According to isotropic Eliashberg theory in r2SCAN, PdGe2 in Pnnm has a r2SCAN-based isotropic Migdal–Eliashberg critical temperature corrected for spin-orbit interaction where applicable of 0.7 K.